Calculated properties

r2SCAN+U+rVV10 run on HfVI₆ (hafnium vanadium iodide) (space group P3̄1m, no. 162) finished: shortest Hf–I distance = 2.84 angstrom, shortest V–I distance = 2.84 angstrom
r2SCAN+U run on Ba₅Mn₅O₁₄ (barium manganese oxide) (space group Ama2, no. 40) finished: total magnetic moment per atom = 0.00 μ_B/atom
r2SCAN+rVV10 run on amorphous 65Al₂O₃·35La₂O₃ (remark: a learned potential made the glass) finished: gravimetric density = 4.607 g/cm3, elastic modulus = 110.510 GPa, avg. CN of cations = 5.404, average nearest-neighbor bond length = 2.143 angstrom, formation energy = -3.444 eV/atom
r2SCAN with HSE06 band edges run on orthoenstatite MgSiO₃, aluminum replacing silicon (Al_Si), 8c site at fractional coordinates (0.2, 0.03, 0.84), growth optimized for forming this defect finished: defect formation energy with EF halfway between the VBM and CBM = 0.05 eV
DFT (r2SCAN) run on intermetallic Ru₂Ga₃ (space group I4/mmm, no. 139) finished: resistivity ρ at 300 K = 23.9 micro-ohm cm
r2SCAN+rVV10 run on BiMgNi2O6 (space group R3) (remark: the magnetic order is undecided) finished: total magnetic moment per atom = 0.30 μ_B/atom
DFT (r2SCAN) run on WFeB₂ (tungsten iron boride) (space group Amm2, no. 38) finished: average partial charge on tungsten by Bader partitioning = 0.91 e, average partial charge on iron by Bader partitioning = 0.53 e, average partial charge on boron by Bader partitioning = -0.72 e
r2SCAN+U run on Zn₂Mn(PO₄)₂ (space group P2₁/c, no. 14), calculated at 300 K finished: lattice component of thermal conductivity (κl) = 2.0 W/m-K, lattice thermal conductivity κ_pure of isotopically pure material = 2.0 W/m-K, lattice thermal conductivity of a polycrystal with 100 nm grains = 1.7 W/m-K, phonon thermal diffusivity Dph = 0.89 mm²/s, heat capacity at constant volume (Cv) = 2.24 MJ/(m³ K), anharmonic linewidth/frequency (heat-capacity-weighted, %) = 3.5
hybrid DFT (HSE06) run on Eu6ClF13 (space group P21/m) finished: calculated E_gap = 0.12 eV
r2SCAN+rVV10 run on Pb₃Bi₂Te₆ (lead bismuth telluride) (space group R3̄m, no. 166) finished: volumetric mass density = 7.89 g/cm3, energy relative to competing phases = 4 meV atom⁻¹, cohesive energy of the solid = 3.06 eV/atom
DFT (r2SCAN) run on BiMg₂InO₆ (bismuth magnesium indium oxide) (space group R3, no. 146) (remark: signs depend on the cell's orientation) finished: electrooptic constant r13 = 2.85 pm/V, electrooptic constant r11 = -1.64 pm/V, electrooptic constant r33 = -1.30 pm/V, electrooptic constant r22 = 1.16 pm/V, electrooptic constant r41 = 0.14 pm/V, electrooptic constant r51 = 0.01 pm/V
DFT (r2SCAN) run on intermetallic Y₃Mg₄Au₄ (space group Immm, no. 71) finished: interband part of Im ε(ω) at a photon energy of 3 eV = 5.4, interband part of Im ε(ω) at a photon energy of 5 eV = 5.8
DFT (r2SCAN) run on ordered TiPdAuIn₀.₅Al₀.₅ (space group P4̄m2, no. 115) finished: ħω_p (intraband, unscreened) = 3.80 eV, minimum unscreened ħω_p over polarizations = 3.33 eV, lowest plasmon excitation energy = 12.52 eV, solar absorptivity of the opaque material = 48 %, daylight transmission at 10 nm thickness = 31 %, spectral extent of optical hyperbolicity = 0.00 eV
DFT (r2SCAN) run on Fe2PtAl (space group F-43m) finished: magnetic moment at the Pt site = 0.26 μB, magnetic moment at the Al site = -0.07 μB
DFT (r2SCAN) run on Sr4PtN (space group C2/c) finished: Bader volume averaged over Sr sites = 25.6 Å^3, Bader volume averaged over Pt sites = 54.1 Å^3, Bader volume averaged over N sites = 24.5 Å^3
r2SCAN+rVV10 run on intermetallic YRhZn₄ (space group F4̄3m, no. 216) finished: ΔHf = -0.53 eV/atom